Computed values

rhombohedral NbSi₄C₅ in R3m
functional: DFT (r2SCAN)
volume of the unit cell (hexagonal axes, 30 atoms): 334.1 Å³

tetragonal GaCu₂AsSe₄ in I4̄
functional: DFT (PBEsol)
volume of the unit cell: 365.6 Å³
number of atoms in the cell: 16

M'-TaYO₄ in P2/c
functional: PET-MAD-S 1.6 (machine-learned potential)
unit cell volume (Z = 2): 147.1 Å³

triclinic Co₃O₁₀H₂P₂ in P1
functional: r2SCAN+U
volume of the conventional unit cell (Z = 1): 170.0 Å³